Computed values

With HSE06+SOC, we obtain for monoclinic SnZnAsP (Cc, no. 9) a largest principal value of the undoped σ/τ tensor at 600 K of 4.9e-05 ×10¹⁸ per Ω m s, a largest principal value of the undoped σ/τ tensor at 900 K of 0.0039 ×10¹⁸ per Ω m s, a σ_2/τ (undoped, 600 K) of 4e-05 ×10¹⁸ per Ω m s, a σ_2/τ (undoped, 900 K) of 0.0033 ×10¹⁸ per Ω m s, an undoped σ/τ along the least conducting axis at 600 K of 3.5e-05 ×10¹⁸ per Ω m s and an undoped σ/τ along the least conducting axis at 900 K of 0.0029 ×10¹⁸ per Ω m s.
Calculations on epsilon-In₂S₃ with HSE06+SOC yield an intrinsic a-axis conductivity normalised by the relaxation time τ at 900 K of 0.0020 ×10¹⁸ per Ω m s and a σ_c/τ (undoped, 900 K) of 0.0021 ×10¹⁸ per Ω m s.
Calculations on hexagonal WSe₂ (P6₃mc, no. 186) with r2SCAN+SOC (remark: The undoped crystal's own electrons and holes change the coefficient by 10 μV/K or more up to 10¹⁸ per cm³ at 900 K, and the second set's often at heavier doping and lower temperature too. Those values hang on the gap, and on giving electrons and holes the same relaxation time. r2SCAN usually makes a gap too narrow. HSE06 gives these bands a gap of 1.46 eV) yield an intrinsic a-axis conductivity normalised by the relaxation time τ at 600 K of 0.00020 ×10¹⁸ per Ω m s and an intrinsic a-axis conductivity normalised by the relaxation time τ at 900 K of 0.015 ×10¹⁸ per Ω m s.
Calculations on monoclinic BiZnSr₂P (P2₁/m, no. 11) with r2SCAN+SOC (remark: The undoped crystal's own electrons and holes change the coefficient by 10 μV/K or more up to 10¹⁸ per cm³ at 600 K and up to 10¹⁹ at 900 K, and the second set's often at heavier doping and lower temperature too. Those values hang on the gap, and on giving electrons and holes the same relaxation time. r2SCAN usually makes a gap too narrow) yield a largest principal value of the undoped σ/τ tensor at 300 K of 0.00087 ×10¹⁸ per Ω m s, a largest principal value of the undoped σ/τ tensor at 600 K of 0.20 ×10¹⁸ per Ω m s, a largest principal value of the undoped σ/τ tensor at 900 K of 1.5 ×10¹⁸ per Ω m s, a σ_2/τ (undoped, 300 K) of 0.00021 ×10¹⁸ per Ω m s, a σ_2/τ (undoped, 600 K) of 0.043 ×10¹⁸ per Ω m s and a σ_2/τ (undoped, 900 K) of 0.29 ×10¹⁸ per Ω m s.
With r2SCAN+SOC, we obtain for tetragonal GaCuI₄ (I4̄, no. 82) an undoped electrical conductivity over relaxation time at 900 K of 0.00015 ×10¹⁸ per Ω m s.
Calculations on La2MgZnS5 (Cmc21) with r2SCAN+SOC yield an intrinsic a-axis conductivity normalised by the relaxation time τ at 900 K of 0.00045 ×10¹⁸ per Ω m s, an intrinsic σ/τ along b at 900 K of 0.00022 ×10¹⁸ per Ω m s and a σ_c/τ (undoped, 900 K) of 0.00037 ×10¹⁸ per Ω m s.
Calculations on trigonal Al₂CaGe₂ (P3̄m1, no. 164) with r2SCAN+SOC (remark: The undoped crystal's own electrons and holes change the coefficient by 10 μV/K or more up to 10²⁰ per cm³ at 300 K, up to 10²⁰ at 600 K and up to 10²⁰ at 900 K, and the second set's often at heavier doping and lower temperature too. Those values, of which some even have their sign reversed, hang on the overlap, and on giving electrons and holes the same relaxation time. r2SCAN can close a real gap. HSE06 gives these bands no gap) yield an undoped electrical conductivity over relaxation time at 300 K of 17 ×10¹⁸ per Ω m s, an undoped electrical conductivity over relaxation time at 600 K of 22 ×10¹⁸ per Ω m s and an undoped electrical conductivity over relaxation time at 900 K of 29 ×10¹⁸ per Ω m s.
Calculations on orthorhombic In₄IrCa (Pmma, no. 51) with HSE06+SOC yield an intrinsic a-axis conductivity normalised by the relaxation time τ at 300 K of 160 ×10¹⁸ per Ω m s, an intrinsic a-axis conductivity normalised by the relaxation time τ at 600 K of 160 ×10¹⁸ per Ω m s, an intrinsic a-axis conductivity normalised by the relaxation time τ at 900 K of 160 ×10¹⁸ per Ω m s, an intrinsic σ/τ along b at 300 K of 410 ×10¹⁸ per Ω m s, an intrinsic σ/τ along b at 600 K of 400 ×10¹⁸ per Ω m s and an intrinsic σ/τ along b at 900 K of 400 ×10¹⁸ per Ω m s.
Calculations on PtAu2F6 (P21/c) with r2SCAN+SOC (remark: The undoped crystal's own electrons and holes change the coefficient by 10 μV/K or more up to 10¹⁹ per cm³ at 600 K and up to 10²⁰ at 900 K, and the second set's often at heavier doping and lower temperature too. Those values hang on the gap, and on giving electrons and holes the same relaxation time. r2SCAN usually makes a gap too narrow. HSE06 gives these bands a gap of 1.52 eV) yield an undoped electrical conductivity over relaxation time at 300 K of 2.4e-05 ×10¹⁸ per Ω m s, an undoped electrical conductivity over relaxation time at 600 K of 0.031 ×10¹⁸ per Ω m s and an undoped electrical conductivity over relaxation time at 900 K of 0.41 ×10¹⁸ per Ω m s.
Calculations on orthorhombic MgSr₂Sb₂ (Cmc2₁, no. 36) with HSE06+SOC yield an intrinsic a-axis conductivity normalised by the relaxation time τ at 600 K of 8.3e-05 ×10¹⁸ per Ω m s, an intrinsic a-axis conductivity normalised by the relaxation time τ at 900 K of 0.0070 ×10¹⁸ per Ω m s, an intrinsic σ/τ along b at 600 K of 2.8e-05 ×10¹⁸ per Ω m s, an intrinsic σ/τ along b at 900 K of 0.0022 ×10¹⁸ per Ω m s, a σ_c/τ (undoped, 600 K) of 3e-05 ×10¹⁸ per Ω m s and a σ_c/τ (undoped, 900 K) of 0.0024 ×10¹⁸ per Ω m s.
Calculations on Cu2GaAlS4 (I-42m) with r2SCAN+SOC yield an intrinsic a-axis conductivity normalised by the relaxation time τ at 900 K of 0.0027 ×10¹⁸ per Ω m s and a σ_c/τ (undoped, 900 K) of 0.0018 ×10¹⁸ per Ω m s.
With HSE06+SOC, we obtain for rhombohedral Bi₂TeI (R3̄m, no. 166) an intrinsic a-axis conductivity normalised by the relaxation time τ at 300 K of 13 ×10¹⁸ per Ω m s, an intrinsic a-axis conductivity normalised by the relaxation time τ at 600 K of 18 ×10¹⁸ per Ω m s and an intrinsic a-axis conductivity normalised by the relaxation time τ at 900 K of 21 ×10¹⁸ per Ω m s.
Calculations on cubic Hg₃MgS₄ (P4̄3m, no. 215) with r2SCAN+SOC (remark: The undoped crystal's own electrons and holes change the coefficient by 10 μV/K or more up to 10¹⁹ per cm³ at 900 K, and the second set's often at heavier doping and lower temperature too. Those values hang on the gap, and on giving electrons and holes the same relaxation time. r2SCAN usually makes a gap too narrow. HSE06 gives these bands a gap of 1.36 eV) yield an undoped electrical conductivity over relaxation time at 600 K of 0.0036 ×10¹⁸ per Ω m s and an undoped electrical conductivity over relaxation time at 900 K of 0.078 ×10¹⁸ per Ω m s.
With r2SCAN+SOC, we obtain for monoclinic ZrSe₂S (P2₁/m, no. 11) (remark: The undoped crystal's own electrons and holes change the coefficient by 10 μV/K or more up to 10¹⁸ per cm³ at 600 K and up to 10¹⁹ at 900 K, and the second set's often at heavier doping and lower temperature too. Those values, of which some even have their sign reversed, hang on the gap, and on giving electrons and holes the same relaxation time. r2SCAN usually makes a gap too narrow. HSE06 gives these bands a gap of 1.25 eV) an undoped electrical conductivity over relaxation time at 600 K of 0.014 ×10¹⁸ per Ω m s and an undoped electrical conductivity over relaxation time at 900 K of 0.30 ×10¹⁸ per Ω m s.
Calculations on sulvanite VCu₃S₄ with r2SCAN+SOC (remark: The undoped crystal's own electrons and holes change the coefficient by 10 μV/K or more up to 10¹⁸ per cm³ at 900 K, and the second set's often at heavier doping and lower temperature too. Those values hang on the gap, and on giving electrons and holes the same relaxation time. r2SCAN usually makes a gap too narrow. HSE06 gives these bands a gap of 2.01 eV) yield an undoped electrical conductivity over relaxation time at 600 K of 0.00017 ×10¹⁸ per Ω m s and an undoped electrical conductivity over relaxation time at 900 K of 0.014 ×10¹⁸ per Ω m s.
Calculations on BaSr3Ge2 (Pmc21) with HSE06+SOC yield an undoped electrical conductivity over relaxation time at 300 K of 3.9e-05 ×10¹⁸ per Ω m s, an undoped electrical conductivity over relaxation time at 600 K of 0.020 ×10¹⁸ per Ω m s and an undoped electrical conductivity over relaxation time at 900 K of 0.21 ×10¹⁸ per Ω m s.
Calculations on tetragonal CdAg₂GeO₄ (I4̄, no. 82) with r2SCAN+SOC (remark: The undoped crystal's own electrons and holes change the coefficient by 10 μV/K or more up to 10²⁰ per cm³ at 300 K, up to 10²⁰ at 600 K and up to 10²¹ at 900 K, and the second set's often at heavier doping and lower temperature too. Those values, of which some even have their sign reversed, hang on the overlap, and on giving electrons and holes the same relaxation time. r2SCAN can close a real gap. HSE06 gives these bands a gap of 0.83 eV) yield an intrinsic a-axis conductivity normalised by the relaxation time τ at 300 K of 4.0 ×10¹⁸ per Ω m s, an intrinsic a-axis conductivity normalised by the relaxation time τ at 600 K of 6.3 ×10¹⁸ per Ω m s, an intrinsic a-axis conductivity normalised by the relaxation time τ at 900 K of 9.4 ×10¹⁸ per Ω m s, a σ_c/τ (undoped, 300 K) of 3.0 ×10¹⁸ per Ω m s, a σ_c/τ (undoped, 600 K) of 4.8 ×10¹⁸ per Ω m s and a σ_c/τ (undoped, 900 K) of 7.3 ×10¹⁸ per Ω m s.
With HSE06+SOC, we obtain for rhombohedral In₂Zn₃Te₆ (R3, no. 146) an undoped electrical conductivity over relaxation time at 900 K of 0.0017 ×10¹⁸ per Ω m s.
With r2SCAN+SOC, we obtain for lisiguangite (PtCuBiS₃) (remark: The undoped crystal's own electrons and holes change the coefficient by 10 μV/K or more up to 10¹⁹ per cm³ at 600 K and up to 10²⁰ at 900 K, and the second set's often at heavier doping and lower temperature too. Those values, of which some even have their sign reversed, hang on the gap, and on giving electrons and holes the same relaxation time. r2SCAN usually makes a gap too narrow) an intrinsic a-axis conductivity normalised by the relaxation time τ at 300 K of 0.00011 ×10¹⁸ per Ω m s, an intrinsic a-axis conductivity normalised by the relaxation time τ at 600 K of 0.041 ×10¹⁸ per Ω m s, an intrinsic a-axis conductivity normalised by the relaxation time τ at 900 K of 0.38 ×10¹⁸ per Ω m s, an intrinsic σ/τ along b at 300 K of 0.00042 ×10¹⁸ per Ω m s, an intrinsic σ/τ along b at 600 K of 0.093 ×10¹⁸ per Ω m s and an intrinsic σ/τ along b at 900 K of 0.64 ×10¹⁸ per Ω m s.
With HSE06+SOC, we obtain for tetragonal BeMgSi₂As₄ (I4̄, no. 82) an intrinsic a-axis conductivity normalised by the relaxation time τ at 900 K of 0.00020 ×10¹⁸ per Ω m s and a σ_c/τ (undoped, 900 K) of 0.00016 ×10¹⁸ per Ω m s.
Calculations on Ag3SbS4 (I-42m) with HSE06+SOC yield an undoped electrical conductivity over relaxation time at 600 K of 7e-05 ×10¹⁸ per Ω m s and an undoped electrical conductivity over relaxation time at 900 K of 0.0061 ×10¹⁸ per Ω m s.
Calculations on zinc blende InP with HSE06+SOC yield an undoped electrical conductivity over relaxation time at 900 K of 0.00091 ×10¹⁸ per Ω m s.
With HSE06+SOC, we obtain for orthorhombic AuP (Imma, no. 74) an intrinsic a-axis conductivity normalised by the relaxation time τ at 900 K of 0.018 ×10¹⁸ per Ω m s, an intrinsic σ/τ along b at 900 K of 0.012 ×10¹⁸ per Ω m s and a σ_c/τ (undoped, 900 K) of 0.0057 ×10¹⁸ per Ω m s.
With HSE06+SOC, we obtain for monoclinic Sn₂InBi₃Se₈ (C2/m, no. 12) an undoped σ/τ along the least conducting axis at 300 K of 0.094 ×10¹⁸ per Ω m s, an undoped σ/τ along the least conducting axis at 600 K of 0.36 ×10¹⁸ per Ω m s and an undoped σ/τ along the least conducting axis at 900 K of 0.59 ×10¹⁸ per Ω m s.
Calculations on AgZnInSe3 (Cm) with HSE06+SOC yield a largest principal value of the undoped σ/τ tensor at 600 K of 0.00084 ×10¹⁸ per Ω m s, a largest principal value of the undoped σ/τ tensor at 900 K of 0.029 ×10¹⁸ per Ω m s, a σ_2/τ (undoped, 600 K) of 0.00058 ×10¹⁸ per Ω m s, a σ_2/τ (undoped, 900 K) of 0.020 ×10¹⁸ per Ω m s, an undoped σ/τ along the least conducting axis at 600 K of 0.00052 ×10¹⁸ per Ω m s and an undoped σ/τ along the least conducting axis at 900 K of 0.018 ×10¹⁸ per Ω m s.
With HSE06+SOC, we obtain for monoclinic Ga₂Cu₂TeS₃ (C2, no. 5) a largest principal value of the undoped σ/τ tensor at 900 K of 0.00011 ×10¹⁸ per Ω m s, a σ_2/τ (undoped, 900 K) of 0.00010 ×10¹⁸ per Ω m s and an undoped σ/τ along the least conducting axis at 900 K of 9.8e-05 ×10¹⁸ per Ω m s.
With r2SCAN+SOC, we obtain for Ag2MgSnSe4 (I-42m) (remark: The undoped crystal's own electrons and holes change the coefficient by 10 μV/K or more up to 10¹⁸ per cm³ at 600 K and up to 10¹⁹ at 900 K, and the second set's often at heavier doping and lower temperature too. Those values, of which some even have their sign reversed, hang on the gap, and on giving electrons and holes the same relaxation time. r2SCAN usually makes a gap too narrow. HSE06 gives these bands a gap of 0.97 eV) an undoped electrical conductivity over relaxation time at 300 K of 0.00027 ×10¹⁸ per Ω m s, an undoped electrical conductivity over relaxation time at 600 K of 0.058 ×10¹⁸ per Ω m s and an undoped electrical conductivity over relaxation time at 900 K of 0.45 ×10¹⁸ per Ω m s.
Calculations on rhombohedral Nb₃TiO₆ (R3̄, no. 148) with HSE06+SOC yield an intrinsic a-axis conductivity normalised by the relaxation time τ at 900 K of 0.0035 ×10¹⁸ per Ω m s and a σ_c/τ (undoped, 900 K) of 0.0012 ×10¹⁸ per Ω m s.
Calculations on orthorhombic ScCuSrTe₂S (Cmcm, no. 63) with HSE06+SOC yield an undoped electrical conductivity over relaxation time at 600 K of 0.00049 ×10¹⁸ per Ω m s and an undoped electrical conductivity over relaxation time at 900 K of 0.017 ×10¹⁸ per Ω m s.
Calculations on tetragonal TlSe with HSE06+SOC yield an intrinsic a-axis conductivity normalised by the relaxation time τ at 300 K of 0.00038 ×10¹⁸ per Ω m s, an intrinsic a-axis conductivity normalised by the relaxation time τ at 600 K of 0.071 ×10¹⁸ per Ω m s, an intrinsic a-axis conductivity normalised by the relaxation time τ at 900 K of 0.51 ×10¹⁸ per Ω m s, a σ_c/τ (undoped, 300 K) of 0.00036 ×10¹⁸ per Ω m s, a σ_c/τ (undoped, 600 K) of 0.070 ×10¹⁸ per Ω m s and a σ_c/τ (undoped, 900 K) of 0.52 ×10¹⁸ per Ω m s.
With r2SCAN+SOC, we obtain for orthorhombic YbLiSb (Pnma, no. 62) (remark: The undoped crystal's own electrons and holes change the coefficient by 10 μV/K or more up to 10²¹ per cm³ at 300 K, up to 10²¹ at 600 K and up to 10²¹ at 900 K, and the second set's often at heavier doping and lower temperature too. Those values, of which some even have their sign reversed, hang on the overlap, and on giving electrons and holes the same relaxation time. r2SCAN can close a real gap; The holes are so heavy that they may hop rather than move in bands, which the calculation assumes) an undoped electrical conductivity over relaxation time at 300 K of 33 ×10¹⁸ per Ω m s, an undoped electrical conductivity over relaxation time at 600 K of 65 ×10¹⁸ per Ω m s and an undoped electrical conductivity over relaxation time at 900 K of 91 ×10¹⁸ per Ω m s.
With r2SCAN+SOC, we obtain for rhombohedral GaCdPS (R3m, no. 160) an intrinsic a-axis conductivity normalised by the relaxation time τ at 900 K of 0.00017 ×10¹⁸ per Ω m s and a σ_c/τ (undoped, 900 K) of 0.00012 ×10¹⁸ per Ω m s.